Task: estimate the r2SCAN result for amorphous zirconium tantalum yttrium oxide (Zr0.53Ta0.35Y0.12O2.115) (remark: a learned potential made the glass).
Answer: ε(0) 19.935

Q: What does r2SCAN give for amorphous (Ti0.7Te0.3)O2 (remark: a learned potential made the glass)?
A: The ε(0) is 29.320.

Q: What does r2SCAN give for amorphous Si29.5Sr11.7Al2.2O22.1N34.6 (remark: a learned potential made the glass)?
A: The ε(0) is 10.038.

Q: What does r2SCAN give for amorphous zinc indium silicon oxide (Zn0.59In0.23Si0.18O1.295) (remark: a learned potential made the glass)?
A: The ε(0) is 11.584.

Task: estimate the r2SCAN result for amorphous S-Ag-Si (24 at.% Ag and 22 at.% Si, balance S) (remark: a learned potential made the glass).
Answer: ε(0) 10.3

Task: estimate the r2SCAN result for amorphous As-Se-Te (35 at.% Se and 23 at.% Te, balance As) (remark: a learned potential made the glass).
Answer: ε(0) 15.994

Q: What does r2SCAN give for amorphous boron aluminum germanium oxide (B0.44Al0.33Ge0.23O1.615) (remark: a learned potential made the glass)?
A: The ε(0) is 6.131.

Task: estimate the r2SCAN result for amorphous tantalum zirconium lanthanum oxide (Ta0.5Zr0.3La0.2O2.15) (remark: a learned potential made the glass).
Answer: ε(0) 21.018

Q: What does r2SCAN give for amorphous Al61Ge34B5 oxide (remark: a learned potential made the glass)?
A: The ε(0) is 9.126.

Task: estimate the r2SCAN result for amorphous La50Pb50 oxide (remark: a learned potential made the glass).
Answer: ε(0) 20.2

Task: estimate the r2SCAN result for amorphous Zr-Ba-O (cation ratio Zr:Ba = 81:19) (remark: a learned potential made the glass).
Answer: ε(0) 22.535